DFT results

Li3IrAl2 (space group P-3m1, No. 164); linear response in PBEsol; electron-phonon coupling λ: 0.53
K3Li2CuSe3 (space group P-4m2, No. 115); r2SCAN; density: 3.37 g/cm³; energy above competing phases: 23 meV/atom; cohesive energy: 3.10 eV/atom
Fe3Ag (space group Pm-3m, No. 221); EAM (force field); volume: 13.8 Å³/atom
In7GeIrO8 (space group F-43m, No. 216); PBE; volume: 16.1 Å³/atom
YCuOSe (space group P4/nmm, No. 129); r2SCAN+rVV10 (remark: without LO-TO splitting); highest zone-center phonon: 535 cm-1
InI (space group Cmcm), sheet, 3 layers; rev-vdW-DF2; cleavage energy: 0.36 J/m2
MnFeCrS4 (space group Imma, No. 74); r2SCAN; calculated least direct gap: 0.25 eV
L10 AlMn; PBEsol; magnetic moment: 1.20 μB/atom
Lu2BeO4 (space group P2_1/m, No. 11); HSE06; calculated least direct gap: 5.73 eV
cesium monouranate (Cs2UO4) (space group I4/mmm, No. 139), temperature: 300; Boltzmann equation in PET-OMat, on a structure that the potential relaxed and DFT didn't; share of the lattice thermal conductivity that is tunnelling between modes at 300 K by the Boltzmann equation in a learned potential: 6 %; share of the heat-carrying phonons' scattering that is by four-phonon collisions at 300 K by the Boltzmann equation in a learned potential: 12 %; free path beyond which half of the heat is carried at 300 K by the Boltzmann equation in a learned potential: 10.2 nm
Au3Zn (space group I4/mmm, No. 139); r2SCAN; share of sunlight that a flat surface absorbs: 23 %; plasmonic quality −ε1/ε2 at 300 nm: 0.48; reflectance at 300 nm: 46 %; transmittance of daylight through a film 10 nm thick: 44 %
RbFeSe2 (space group C2/c, No. 15); r2SCAN+rVV10; electron effective mass: 4.56 m_e